| compound | symmetry | functional | result |
|---|---|---|---|
| cubic YRu2 | Fd-3m | r²SCAN | imaginary part of the dielectric constant due to interband transitions at 0.5 eV 76; imaginary part of the dielectric constant due to interband transitions at 0.75 eV 65; imaginary part of the dielectric constant due to interband transitions at 1 eV 55; imaginary part of the dielectric constant due to interband transitions at 1.25 eV 48; imaginary part of the dielectric constant due to interband transitions at 1.5 eV 61; imaginary part of the dielectric constant due to interband transitions at 2 eV 39 |
| hexagonal Sc3Mg3PtSi2 | P-62m | r²SCAN | imaginary part of the dielectric constant due to interband transitions at 3 eV 11; imaginary part of the dielectric constant due to interband transitions at 5 eV 9.8 |
| Y3Mg3PtCuAu | P-6 | r²SCAN | imaginary part of the dielectric constant due to interband transitions at 3 eV 8.1; imaginary part of the dielectric constant due to interband transitions at 5 eV 6.2 |
| tetragonal Nb4VMo5 | P4/mmm | r²SCAN | imaginary part of the dielectric constant due to interband transitions at 0.5 eV 56; imaginary part of the dielectric constant due to interband transitions at 0.75 eV 35; imaginary part of the dielectric constant due to interband transitions at 1 eV 30; imaginary part of the dielectric constant due to interband transitions at 1.25 eV 31; imaginary part of the dielectric constant due to interband transitions at 1.5 eV 29; imaginary part of the dielectric constant due to interband transitions at 2 eV 22 |
| tetragonal Ti4FeCo3 | P4/mmm | r²SCAN | imaginary part of the dielectric constant due to interband transitions at 0.5 eV 20; imaginary part of the dielectric constant due to interband transitions at 0.75 eV 12; imaginary part of the dielectric constant due to interband transitions at 1 eV 11; imaginary part of the dielectric constant due to interband transitions at 1.25 eV 14; imaginary part of the dielectric constant due to interband transitions at 1.5 eV 19; imaginary part of the dielectric constant due to interband transitions at 2 eV 22 |
| RhPt2Al3 | P4/mmm | r²SCAN | imaginary part of the dielectric constant due to interband transitions at 0.5 eV 99; imaginary part of the dielectric constant due to interband transitions at 0.75 eV 46; imaginary part of the dielectric constant due to interband transitions at 1 eV 17; imaginary part of the dielectric constant due to interband transitions at 1.25 eV 10; imaginary part of the dielectric constant due to interband transitions at 1.5 eV 8.3; imaginary part of the dielectric constant due to interband transitions at 2 eV 7.1 |
| CaCo2C2 | I4/mmm | r²SCAN | imaginary part of the dielectric constant due to interband transitions at 0.5 eV 17; imaginary part of the dielectric constant due to interband transitions at 0.75 eV 16; imaginary part of the dielectric constant due to interband transitions at 1 eV 15; imaginary part of the dielectric constant due to interband transitions at 1.25 eV 14; imaginary part of the dielectric constant due to interband transitions at 1.5 eV 13; imaginary part of the dielectric constant due to interband transitions at 2 eV 19 |
| tetragonal CaPd5In2 | I4/mmm | r²SCAN | imaginary part of the dielectric constant due to interband transitions at 3 eV 8.1; imaginary part of the dielectric constant due to interband transitions at 5 eV 6.4 |